Calculated properties

Task: estimate the LDA result for CdPd5Se [No. 123].
Answer: electronic DOS in a window of about ±0.2 eV centered on the Fermi energy 0.300 states/eV per atom

Task: estimate the LDA result for CoMn2Si [No. 216] (keeping the Mn2RuSi lattice) (remark: doubtful: a control may not isolate what it is meant to, or may not be quite as described).
Answer: electronic DOS in a window of about ±0.2 eV centered on the Fermi energy 0.850 states/eV per atom, Fermi-surface average of v_F 1.256 10⁵ m/s, near-E_F spin polarization 93.36 % and largest single-site spin moment (m_max) 2.651 Bohr magnetons

Q: What does OFR2 give for CuAlCo [No. 107]?
A: The electronic DOS in a window of about ±0.2 eV centered on the Fermi energy is 0.465 states/eV per atom and the Fermi-surface average of v_F is 4.010 10⁵ m/s.

Q: What does r²SCAN give for Ru4RhHf5 [No. 123] ((001) in-plane biaxial strain of +1%) (remark: doubtful)?
A: The electronic DOS in a window of about ±0.2 eV centered on the Fermi energy is 0.319 states/eV per atom and the strain-induced change in total energy is 4.138 meV per atom.

Q: What does GGA-PBEsol give for the (110) surface of Pt [I4/mmm] (16.6 Å film)?
A: The electronic DOS in a window of about ±0.2 eV centered on the Fermi energy is 1.182 states/eV per atom.

Task: estimate the GGA-PBEsol result for Ba2ZnCuAl6 [R-3m].
Answer: electronic DOS in a window of about ±0.2 eV centered on the Fermi energy 0.521 states/eV per atom

Q: What does LDA give for ReTe2 (rhenium ditelluride) [No. 187]?
A: The electronic DOS in a window of about ±0.2 eV centered on the Fermi energy is 0.738 states/eV per atom.

Q: What does HSE06 give for cubic perovskite strontium ferrate(IV) ((111) in-plane biaxial strain of +2%)?
A: The electronic DOS in a window of about ±0.2 eV centered on the Fermi energy is 0.069 states/eV per atom, the near-E_F spin polarization is 100 % and the largest single-site spin moment (m_max) is 3.720 Bohr magnetons.
In the lab, unstrained SrFeO3 (cubic perovskite, Pm-3m) shows an ordered moment of 2.7 μB (for Fe, 77 K, stoichiometric, helical order).

Q: What does HSE06 give for Y3Ir [Cmcm]?
A: The electronic DOS in a window of about ±0.2 eV centered on the Fermi energy is 0.747 states/eV per atom.

Q: What does r²SCAN give for MoHfSi2C4 [No. 156]?
A: The electronic DOS in a window of about ±0.2 eV centered on the Fermi energy is 0.282 states/eV per atom.

Q: What does HSEsol give for Ir2Si3 [P-3m1] (on the lattice of Co2Si3)?
A: The electronic DOS in a window of about ±0.2 eV centered on the Fermi energy is 0.134 states/eV per atom.

Task: estimate the LDA result for Al4NPBi2 [No. 6].
Answer: electronic DOS in a window of about ±0.2 eV centered on the Fermi energy 0.226 states/eV per atom

Task: estimate the EV93 result for CGe7 [No. 25].
Answer: electronic DOS in a window of about ±0.2 eV centered on the Fermi energy 0.046 states/eV per atom

Q: What does MS1 give for NbTaSc [No. 156]?
A: The electronic DOS in a window of about ±0.2 eV centered on the Fermi energy is 1.197 states/eV per atom and the Fermi-surface average of v_F is 3.013 10⁵ m/s.

Task: estimate the GGA-PBEsol result for the (100) surface of B19 TiPd [Pmma] (9.1 Å film).
Answer: electronic DOS in a window of about ±0.2 eV centered on the Fermi energy 1.406 states/eV per atom

Q: What does GGA-PBEsol give for Au3W [No. 194]?
A: The electronic DOS in a window of about ±0.2 eV centered on the Fermi energy is 0.886 states/eV per atom.

Q: What does r²SCAN give for Ga3Co4Ge (110) [No. 123] (film 4.0 angstroms in thickness)?
A: The electronic DOS in a window of about ±0.2 eV centered on the Fermi energy is 0.461 states/eV per atom, the near-E_F spin polarization is -19.63 % and the largest single-site spin moment (m_max) is 1.671 Bohr magnetons.

Q: What does GGA-PBEsol give for a (100) film of HfCuSi2 (about 7 Å thick, with Ag for the outermost Cu)?
A: The electronic DOS in a window of about ±0.2 eV centered on the Fermi energy is 0.547 states/eV per atom.

Task: estimate the GGA-PBEsol result for In3Pd2Sc3 [No. 189].
Answer: electronic DOS in a window of about ±0.2 eV centered on the Fermi energy 0.605 states/eV per atom, polycrystalline shear modulus in the Voigt-Reuss-Hill approximation 43.74 GPa, Young's modulus (Voigt–Reuss–Hill average) 113.8 GPa, stiffness matrix element C11 160.8 GPa, stiffness matrix element C12 75.10 GPa and stiffness matrix element C13 68.64 GPa

Task: estimate the WC result for RuAu [P-3m1].
Answer: electronic DOS in a window of about ±0.2 eV centered on the Fermi energy 0.779 states/eV per atom and Fermi-surface average of v_F 4.712 10⁵ m/s

Task: estimate the MS-PBEl result for AlInPAs [No. 109].
Answer: electronic DOS in a window of about ±0.2 eV centered on the Fermi energy 0.319 states/eV per atom

Q: What does vdW-DF-C09 give for ZrHfCSe [No. 187]?
A: The electronic DOS in a window of about ±0.2 eV centered on the Fermi energy is 0.188 states/eV per atom.

Q: What does r2SCAN+rVV10 give for Mn2KH7 [No. 65]?
A: The electronic DOS in a window of about ±0.2 eV centered on the Fermi energy is 0.151 states/eV per atom, the near-E_F spin polarization is -20.15 % and the largest single-site spin moment (m_max) is 3.160 Bohr magnetons.

Task: estimate the HSE06 result for PtWZr6 [No. 139] (uniaxial strain ε = -2.4% along [110]).
Answer: electronic DOS in a window of about ±0.2 eV centered on the Fermi energy 0.814 states/eV per atom, strain-induced change in total energy 6.522 meV per atom and longitudinal stress in uniaxial tension (+) or compression (−) -4.350 GPa